Simulation summary

B2 VRu (Pm-3m, no. 221)
functional: DFT-r2SCAN
unit-cell volume: 26.74 Å³
number of formula units Z: 1

In2AlSb3 (P3m1)
functional: DFT-r2SCAN
volume of the unit cell: 199.4 Å³
number of atoms in the cell: 6